Simulation summary

We ran Boltzmann equation in r²SCAN, with Ge's mass set to 28.1 on phenacite-type Ge3N4 (temperature: 300, mass of: Ge, mass: 28.1) and found that its relative coherence contribution to the lattice thermal conductivity at 300 K (BTE, r2SCAN, one element's mass changed) is 0.33 %, its four-phonon scattering fraction for heat-carrying modes at 300 K from the Boltzmann transport equation with r2SCAN and an altered atomic mass for one element is 5.8 %, its Λ_50 at 300 K (phonon BTE, r2SCAN, mass of one element changed) is 136.5 nm, its lattice thermal conductivity along the a axis at 300 K from the Boltzmann transport equation in r2SCAN with the atomic mass of one element changed is 50.76 W/mK, its κ_L along b at 300 K (r2SCAN, phonon BTE, modified mass for one element) is 50.76 W/mK and its lattice thermal conductivity along the c axis at 300 K (BTE, r2SCAN, one element's mass modified) is 135.78 W/mK.

We ran Boltzmann equation in r²SCAN, with Si's mass set to 121 on BeNa2SiO4 (P2_1/c) (temperature: 300, mass of: Si, mass: 121.0) and found that its relative coherence contribution to the lattice thermal conductivity at 300 K (BTE, r2SCAN, one element's mass changed) is 11.73 %, its four-phonon scattering fraction for heat-carrying modes at 300 K from the Boltzmann transport equation with r2SCAN and an altered atomic mass for one element is 10.2 %, its Λ_50 at 300 K (phonon BTE, r2SCAN, mass of one element changed) is 30.3 nm, its lattice thermal conductivity along the a axis at 300 K from the Boltzmann transport equation in r2SCAN with the atomic mass of one element changed is 4.23 W/mK, its κ_L along b at 300 K (r2SCAN, phonon BTE, modified mass for one element) is 3.87 W/mK and its lattice thermal conductivity along the c axis at 300 K (BTE, r2SCAN, one element's mass modified) is 3.56 W/mK.

When B4As3P (P-43m) (temperature: 300, mass of: B, mass: 24.0) is calculated with Boltzmann equation in r²SCAN, with B's mass set to 24, the relative coherence contribution to the lattice thermal conductivity at 300 K (BTE, r2SCAN, one element's mass changed) is 0.23 %, the four-phonon scattering fraction for heat-carrying modes at 300 K from the Boltzmann transport equation with r2SCAN and an altered atomic mass for one element is 3.0 %, the Λ_50 at 300 K (phonon BTE, r2SCAN, mass of one element changed) is 512.0 nm, the lattice thermal conductivity along the a axis at 300 K from the Boltzmann transport equation in r2SCAN with the atomic mass of one element changed is 169.81 W/mK, the κ_L along b at 300 K (r2SCAN, phonon BTE, modified mass for one element) is 169.81 W/mK and the lattice thermal conductivity along the c axis at 300 K (BTE, r2SCAN, one element's mass modified) is 169.81 W/mK.

When Al2CdSiN4 (Pmn2_1) (temperature: 300, mass of: Al, mass: 69.7) is calculated with Boltzmann equation in r²SCAN+rVV10, with Al's mass set to 69.7, the relative coherence contribution to the lattice thermal conductivity at 300 K (BTE, r2SCAN, one element's mass changed) is 0.25 %, the four-phonon scattering fraction for heat-carrying modes at 300 K from the Boltzmann transport equation with r2SCAN and an altered atomic mass for one element is 2.8 %, the Λ_50 at 300 K (phonon BTE, r2SCAN, mass of one element changed) is 652.8 nm, the lattice thermal conductivity along the a axis at 300 K from the Boltzmann transport equation in r2SCAN with the atomic mass of one element changed is 51.44 W/mK, the κ_L along b at 300 K (r2SCAN, phonon BTE, modified mass for one element) is 41.59 W/mK and the lattice thermal conductivity along the c axis at 300 K (BTE, r2SCAN, one element's mass modified) is 50.55 W/mK.